## HoMn2Ge2 (I4/mmm)
DFT-r2SCAN results
stiffness matrix element C11: 154 GPa
stiffness matrix element C12: 52.3 GPa
stiffness matrix element C13: 51.7 GPa
stiffness matrix element C33: 160 GPa
stiffness matrix element C44: 48.9 GPa
stiffness matrix element C66: 49.8 GPa